{"formula": "KTl2AlF6", "sg": "Fm-3m", "xc": "HSE", "conventional cell volume (Z = 4) [Å³]": 672.8}
{"formula": "titanium dioxide(B)", "sg": "C2/m", "xc": "GGA-PBEsol", "conventional cell volume [Å³]": 283.4, "number of formula units Z": 8, "volume per atom [Å³]": 11.81}
{"formula": "Cs3Bi", "sg": "Fm-3m", "xc": "GGA-PBE", "conventional cell volume [Å³]": 865.7, "number of formula units Z": 4, "volume per atom [Å³]": 54.11}
{"formula": "Sn4SiGe3", "sg": "R3m", "xc": "MACE-MPA-0 (machine-learned potential)", "conventional cell volume (hexagonal axes, 24 atoms) [Å³]": 685.9}
{"formula": "Y2Hf2Rh3", "sg": "R-3m", "xc": "r²SCAN", "conventional cell volume (hexagonal axes, Z = 3) [Å³]": 443.5}
{"formula": "B2 ruthenium aluminide", "xc": "LAK", "conventional cell volume [Å³]": 27.29, "number of atoms in the cell": 2}
{"formula": "C6H6N2O2S", "sg": "P-1", "xc": "r²SCAN+D3(BJ)", "conventional cell volume [Å³]": 346.1, "number of atoms in the cell": 34}
{"formula": "Fe2OTe", "sg": "R-3m", "xc": "GGA-PBEsol", "remark": "not the ground state", "conventional cell volume (hexagonal axes) [Å³]": 165.4, "number of atoms in the cell": 12}
{"formula": "MnO2", "sg": "Fd-3m", "xc": "r²SCAN", "conventional cell volume (48 atoms) [Å³]": 514.6, "volume per atom [Å³]": 10.72}
{"formula": "double perovskite Sr2CrMoO6", "sg": "Fm-3m", "xc": "HSE", "conventional cell volume [Å³]": 478.4, "number of atoms in the cell": 40}
{"formula": "SnGeSi14", "sg": "Cm", "xc": "GFN1-xTB (tight binding)", "conventional cell volume (32 atoms) [Å³]": 724.5}
{"formula": "GeSi3", "sg": "C2/m", "xc": "GFN1-xTB (tight binding)", "conventional cell volume [Å³]": 360.5, "number of atoms in the cell": 16}
{"formula": "CuZn2AlSe4", "sg": "P-42c", "xc": "r²SCAN+rVV10", "conventional cell volume (16 atoms) [Å³]": 349.9}
{"formula": "La2P", "sg": "I41/amd", "xc": "MACE-MPA-0 (machine-learned potential)", "conventional cell volume [Å³]": 407.9, "number of formula units Z": 4}
{"formula": "V2Co4Ni3", "sg": "C2/m", "xc": "r²SCAN", "conventional cell volume [Å³]": 198.5, "number of atoms in the cell": 18}
{"formula": "TiCr2SiC4", "sg": "P3m1", "xc": "GGA-PBEsol", "conventional cell volume [Å³]": 85.66, "number of formula units Z": 1}
{"formula": "MoCu", "sg": "P4/mmm", "xc": "r²SCAN", "conventional cell volume [Å³]": 27.13, "number of formula units Z": 1, "volume per atom [Å³]": 13.56}
{"formula": "Ca2TaWN4", "sg": "P-6m2", "xc": "r²SCAN", "conventional cell volume (Z = 1) [Å³]": 92.64}
{"formula": "ScNiRh2B2", "sg": "Cccm", "xc": "GGA-PBEsol", "conventional cell volume (Z = 4) [Å³]": 281.0}
{"formula": "Fe4Co3", "sg": "R-3m", "xc": "MEAM (force field)", "conventional cell volume (hexagonal axes) [Å³]": 244.1, "number of atoms in the cell": 21}
{"formula": "C16H8Fe3N2O9S2", "sg": "P-1", "xc": "r²SCAN+rVV10", "conventional cell volume (Z = 2) [Å³]": 1021, "volume per atom [Å³]": 12.76}
{"formula": "PaPuV2O8", "sg": "P1", "xc": "r²SCAN+U", "conventional cell volume [Å³]": 141.6, "number of formula units Z": 1}
{"formula": "Ba5As3O", "sg": "I4/mcm", "xc": "r²SCAN+rVV10", "conventional cell volume (Z = 4) [Å³]": 1159}
{"formula": "PdNi5", "sg": "Cmmm", "xc": "EAM (force field)", "conventional cell volume (12 atoms) [Å³]": 139.6}
{"formula": "BaAu2GaSn", "sg": "P4/nmm", "xc": "r²SCAN", "conventional cell volume [Å³]": 245.1, "number of formula units Z": 2}
{"formula": "ZnSn3O4", "sg": "P4mm", "xc": "MACE-MPA-0+D3(BJ) (machine-learned potential)", "conventional cell volume (8 atoms) [Å³]": 137.5}
{"formula": "CuTi4N3", "sg": "P63/mmc", "xc": "r²SCAN", "conventional cell volume [Å³]": 175.2, "number of atoms in the cell": 16}
{"formula": "In2AlP3", "sg": "P3m1", "xc": "GGA-PBEsol", "conventional cell volume [Å³]": 142.1, "number of formula units Z": 1}
{"formula": "Be2Zn3S4Se", "sg": "I-4m2", "xc": "PET-MAD-S 1.6 (machine-learned potential)", "conventional cell volume (20 atoms) [Å³]": 360.5}
{"formula": "Sc2NiAl8", "sg": "P4/mmm", "xc": "r²SCAN+SOC", "conventional cell volume (Z = 1) [Å³]": 180.6}
{"formula": "LiAgCrO4", "sg": "I-4", "xc": "HSE", "conventional cell volume (14 atoms) [Å³]": 210.1, "volume per atom [Å³]": 15.01}
{"formula": "Al4SnO8", "sg": "C2/m", "xc": "r²SCAN", "conventional cell volume [Å³]": 274.3, "number of atoms in the cell": 26, "volume per atom [Å³]": 10.55}